| compound | symmetry | functional | distance to the next valence band [eV] |
|---|---|---|---|
| SrSnSe2 | P4/mmm | r2SCAN+rVV10 | 2.16 |
| RbTlCaBr4 | I4mm | r2SCAN+rVV10 | 0.02 |
| Y2SiBr2 | P-3m1 | r2SCAN+rVV10 | 0.00 |
| Na2Pb2Ge2O7 | P-3 | r²SCAN | 0.78 |
| Zn3Sb4O6F6 | I-43m | r²SCAN | 0.00 |
| Rb3Ho(AsO4)2 | P-3m1 | r²SCAN | 0.00 |
| CsK2At3 | P-3m1 | r2SCAN+rVV10 | 0.00 |
| Mg2Al2Se5 | P-3m1 | r2SCAN+rVV10 | 0.00 |
| Li2CaTa2O7 | Cmcm | r²SCAN | 0.00 |
| C2H4AgN3S2 | P21/c | r2SCAN+rVV10 | 0.00 |
| Na2ErYSe4 | P2/m | r2SCAN+rVV10 | 0.00 |
| C19H18O2 | Cc | r2SCAN+rVV10 | 0.02 |
| Na3Li3ZnF8 | R-3m | r²SCAN | 0.00 |
| CsN3O4 (caesium dinitramide) | Pca21 | r²SCAN | 0.00 |
| LiBiO2 | P4/nmm | r2SCAN+rVV10 | 0.00 |
| C20H14F4N4O2 | P-1 | r2SCAN+rVV10 | 0.01 |
| BaB12H12 (barium closo-dodecaborate) | P31c | r²SCAN | 0.00 |
| NaLi2AcBi2 | P-3m1 | r2SCAN+rVV10 | 0.08 |
| RbTl(BF4)2 | R-3m | r²SCAN | 0.89 |
| C4H5BrN2S | Pca21 | r2SCAN+rVV10 | 0.00 |
| C12S2Cl10 | C2/c | r2SCAN+rVV10 | 0.00 |
| KLaFe(CN)6 (potassium lanthanum ferrocyanide) | P-31c | r²SCAN | 0.00 |
| GaRhF6 | R-3 | r²SCAN | 0.03 |
| CsGaHP3O10 | C2 | r²SCAN | 0.11 |